r2SCAN run on NiSnTe in Pca2₁, no. 29 finished: real relative permittivity (n² − k²) at 633 nm = 4.6, imaginary relative permittivity (2nk) at 633 nm = 34
r2SCAN run on Tc₂N in P6₃/mmc, no. 194 finished: real relative permittivity (n² − k²) at 633 nm = 15, imaginary relative permittivity (2nk) at 633 nm = 26
r2SCAN run on Fe₃Co₂Ni₃ in Immm, no. 71 finished: real relative permittivity (n² − k²) at 633 nm = -7.2, imaginary relative permittivity (2nk) at 633 nm = 25
r2SCAN run on Pt₂Al₃ in P-3m1, no. 164 finished: real relative permittivity (n² − k²) at 633 nm = 5.5, imaginary relative permittivity (2nk) at 633 nm = 9.2
r2SCAN run on MnGa2 in P4/mmm finished: real relative permittivity (n² − k²) at 633 nm = 12, imaginary relative permittivity (2nk) at 633 nm = 12
r2SCAN run on ordered TiFeCoIn₀.₅Ga₀.₅ in P-4m2, no. 115 finished: real relative permittivity (n² − k²) at 633 nm = 9.9, imaginary relative permittivity (2nk) at 633 nm = 16
r2SCAN run on Ra₂AmOsO₆ in Fm-3m, no. 225 finished: real relative permittivity (n² − k²) at 633 nm = 3.2, imaginary relative permittivity (2nk) at 633 nm = 1.8
r2SCAN run on LaMgGa in Pnma, no. 62 finished: real relative permittivity (n² − k²) at 633 nm = -0.25, imaginary relative permittivity (2nk) at 633 nm = 22
r2SCAN run on MgIrGa₄ in Pmma, no. 51 finished: real relative permittivity (n² − k²) at 633 nm = 13, imaginary relative permittivity (2nk) at 633 nm = 30
r2SCAN run on CuAl in P2₁2₁2₁, no. 19 finished: real relative permittivity (n² − k²) at 633 nm = -22, imaginary relative permittivity (2nk) at 633 nm = 44
r2SCAN run on V5Ru2 in C2/m finished: real relative permittivity (n² − k²) at 633 nm = 5.6, imaginary relative permittivity (2nk) at 633 nm = 34
r2SCAN run on BaPuN₂ in P6₃/mmc, no. 194 finished: real relative permittivity (n² − k²) at 633 nm = 5.8, imaginary relative permittivity (2nk) at 633 nm = 7.7